Calculated properties

formula, space group, system, theory, remark, result
MoO₃, Pna2₁, "Ta_Mo, under the most favorable growth conditions for the defect", r2SCAN with HSE06 band edges, -, formation energy with Fermi level at valence band top (charge 0) 2.31 eV; formation energy with Fermi level at valence band top (charge -1) 3.21 eV
Ruddlesden-Popper Ba2ZrO4, I4/mmm, "Cl on O's site, site 4e at 0 0 0.16, in the growth that favours it most", r2SCAN with HSE06 band edges, further charges may be stable, formation energy with Fermi level at valence band top (charge +1) -2.35 eV
La₂GaN₃, C2/c, "Laᵢ, assuming phase equilibrium with the bulk decomposition products", r2SCAN with HSE06 band edges, further charges may be stable, formation energy with Fermi level at valence band top (charge +3) 0.87 eV
K4B10O15(OH)4, C2/c, "Ge on B's site, site 8f at 0.04 0.34 0.83, in the growth that favours it most", r2SCAN with HSE06 band edges, -, formation energy with Fermi level at valence band top (charge 0) 2.91 eV; formation energy with Fermi level at valence band top (charge -1) 6.97 eV
LaSe2, P21/c, "S on Se's site, site 4e at 0.13 0.74 0.13, in the growth that favours it most", r2SCAN+rVV10 with HSE06 band edges, -, formation energy with Fermi level at valence band top (charge 0) 0.06 eV
Rb₃Pr₃P₄S₁₆, P1̄, "Rb_Pr, 2i site, fractional coordinates 0.26, 0.72, 0.26, growth regime where this defect forms most readily", r2SCAN+rVV10 with HSE06 band edges, -, formation energy with Fermi level at valence band top (charge 0) 2.31 eV; formation energy with Fermi level at valence band top (charge -1) 2.62 eV; formation energy with Fermi level at valence band top (charge -2) 3.89 eV
NbS₃-I, -, "P_S, 2i site, fractional coordinates 0.04, 0.13, 0.84, growth regime where this defect forms most readily", r2SCAN+rVV10 with HSE06 band edges, -, formation energy with Fermi level at valence band top (charge +1) 0.64 eV; formation energy with Fermi level at valence band top (charge 0) 1.18 eV; formation energy with Fermi level at valence band top (charge -1) 2.12 eV
BaAgSeF, P4/nmm, "Ba_Ag, under the most favorable growth conditions for the defect", r2SCAN with HSE06 band edges, further charges may be stable, formation energy with Fermi level at valence band top (charge -1) 5.99 eV; formation energy with Fermi level at valence band top (charge -2) 8.79 eV
monoclinic ZrO2, P21/c, "N on O's site, site 4e at 0.05 0.76 0.02, in the growth that favours it most", r2SCAN with HSE06 band edges, further charges may be stable, formation energy with Fermi level at valence band top (charge +3) -1.13 eV; formation energy with Fermi level at valence band top (charge +2) -0.55 eV; formation energy with Fermi level at valence band top (charge +1) 0.80 eV; formation energy with Fermi level at valence band top (charge 0) 2.37 eV; formation energy with Fermi level at valence band top (charge -1) 3.82 eV
ordered Ba₀.₂₅Sr₀.₇₅F₂, Pm3̄m, "Hᵢ, under the most favorable growth conditions for the defect", r2SCAN with HSE06 band edges, -, formation energy with Fermi level at valence band top (charge +1) -2.86 eV; formation energy with Fermi level at valence band top (charge 0) 3.01 eV; formation energy with Fermi level at valence band top (charge -1) 8.06 eV
β-NaFeO2-type CdGeN₂, -, "O_N, 4a site (0.05, 0.59, 0.34), in equilibrium with the host's decomposition products", r2SCAN with HSE06 band edges, -, formation energy with Fermi level at valence band top (charge +1) -1.79 eV; formation energy with Fermi level at valence band top (charge 0) 0.46 eV
half-Heusler LiAlGe, -, "Mg_Li, under the most favorable growth conditions for the defect", r2SCAN with HSE06 band edges, -, formation energy with Fermi level at valence band top (charge +1) 0.22 eV; formation energy with Fermi level at valence band top (charge 0) 0.62 eV
MgO, -, "V_Mg, under the most favorable growth conditions for the defect", r2SCAN with HSE06 band edges, further charges may be stable, formation energy with Fermi level at valence band top (charge +2) 4.61 eV; formation energy with Fermi level at valence band top (charge -1) 5.11 eV; formation energy with Fermi level at valence band top (charge -2) 7.10 eV
alpha-MgSO₄, -, "Cu_Mg, under the most favorable growth conditions for the defect", r2SCAN with HSE06 band edges, -, formation energy with Fermi level at valence band top (charge -1) 4.32 eV
CuScHfSe4, Imma, "Hf on Sc's site, in the growth that favours it most", r2SCAN with HSE06 band edges, further charges may be stable, formation energy with Fermi level at valence band top (charge +1) -0.33 eV; formation energy with Fermi level at valence band top (charge 0) 0.25 eV
LaBiO₄, C2/c, "Pm_La, assuming phase equilibrium with the bulk decomposition products", r2SCAN with HSE06 band edges, -, formation energy with Fermi level at valence band top (charge +4) -2.36 eV; formation energy with Fermi level at valence band top (charge +3) -1.84 eV